Crystal  Space group  Functional  Total magnetic moment [μB per formula unit]
EuAl2Ge2  P-3m1  r2SCAN meta-GGA  6.92